Computed values

compound & symmetry & functional & remark & total spin moment [μB/formula unit] \\
\hline
Re4RuC3 & P-6m2 & r2SCAN & - & 0.00 \\
TiO2-II & Pbcn & r2SCAN & - & 0.00 \\
LiRhBi$_{2}$ & P-3m1, no. 164 & r2SCAN & - & 0.00 \\
CuHg$_{2}$AlTe$_{4}$ & P222$_{1}$, no. 17 & HSE06 & - & 0.00 \\
CoTiAs$_{2}$O$_{6}$ & P-31c, no. 163 & r2SCAN+U & - & 0.00 \\
CrThOsO$_{6}$ & P312, no. 149 & r2SCAN+U & - & 0.00 \\
IrCo$_{3}$ & Pm-3m, no. 221 & WC & - & 5.36 \\
La$_{2}$MnSn$_{4}$ & Cmmm, no. 65 & PBE & another spin order may be lower & 3.87 \\
SrFeAl$_{3}$ & Pm-3m, no. 221 & r2SCAN & - & 0.91 \\
KBa$_{4}$F$_{10}$ & I4/m, no. 87 & r2SCAN & - & 1.00 \\
Mn4VFeSi2N2 & I422 & TASK & another spin order may be lower & 11.8 \\
Heusler YbAu$_{2}$In & - & r2SCAN & - & 0.00 \\
LaTi2Al20 & Fd-3m & HSEsol & - & 0.00 \\
Sr$_{2}$CrNbO$_{6}$ & C2/m, no. 12 & PBEsol & not the ground state & 3.0 \\
NbVF$_{6}$ & P-31c, no. 163 & PBE & - & 4.0 \\
GeP2S6 & R3 & r2SCAN+rVV10 & - & 0.00 \\